First-principles data

[Boltzmann equation in the hybrid HSE06, with Si's mass set to 127.6] Sc₂SiTe (space group No. 141), temperature: 300, grain: 20, mass of: Si, mass: 127.6 (remark: without scattering by electrons; metallic, and in good metals electrons carry most of the heat; the lattice part leaves out scattering by electrons, so may be too high): b-axis lattice thermal conductivity κ_lat at room temperature with mass substitution on one element (HSE06, phonon BTE) = 13.14 W m-1 K-1, c-axis lattice thermal conductivity κ_l at room temperature from Boltzmann transport with the HSE06 hybrid functional and a modified mass for one element = 8.80 W m-1 K-1, direction-averaged κ_L (20 nm grains, 300 K, HSE06 phonon BTE, one element's mass modified) = 4.45 W m-1 K-1